{"compound": "hcp Ru", "method": "CHGNet 0.3.0 (machine-learned potential)", "cell volume (2 atoms) [Å³]": 27.92, "volume per atom [Å³]": 13.96}
{"compound": "NiPd8Be7", "space_group": "Pm-3m, No. 221", "method": "DFT (r2SCAN)", "cell volume (16 atoms) [Å³]": 181.9}
{"compound": "Ti2Nb3", "space_group": "I4/mmm, No. 139", "method": "DFT-PBEsol", "cell volume (Z = 2) [Å³]": 169.7}
{"compound": "FrKMnF5", "space_group": "Pmmm, No. 47", "method": "DFT-PBEsol", "cell volume [Å³]": 156.3, "number of formula units Z": 1}
{"compound": "La2Sb", "space_group": "I4/mmm, No. 139", "method": "PET-OMat-S (machine-learned potential)", "cell volume (12 atoms) [Å³]": 395.1}
{"compound": "Pt2Ni2GeTi", "space_group": "P4mm, No. 99", "method": "DFT (r2SCAN)", "cell volume [Å³]": 84.15, "number of atoms in the cell": 6, "volume per atom [Å³]": 14.02}
{"compound": "ordered In0.5Al0.5P", "space_group": "P3m1, No. 156", "method": "DFT (LDA)", "cell volume (4 atoms) [Å³]": 88.86, "volume per atom [Å³]": 22.22}
{"compound": "LaGaO3", "space_group": "Pm-3m, No. 221", "method": "DFT-PBEsol", "cell volume [Å³]": 57.79, "number of formula units Z": 1}
{"compound": "BeCd2HgTe4", "space_group": "I-42m, No. 121", "method": "GAM", "cell volume [Å³]": 549.9, "number of formula units Z": 2}
{"compound": "MnCu5", "space_group": "Cmmm, No. 65", "method": "r2SCAN+rVV10", "cell volume (Z = 2) [Å³]": 142.4}
{"compound": "Ni2AuZn", "space_group": "C2/m, No. 12", "method": "PET-OMat-S (machine-learned potential)", "cell volume [Å³]": 106.0, "number of atoms in the cell": 8}
{"compound": "BiSb3Nb4O16", "space_group": "P1, No. 1", "method": "MACE-MPA-0 (machine-learned potential)", "cell volume (Z = 1) [Å³]": 351.3}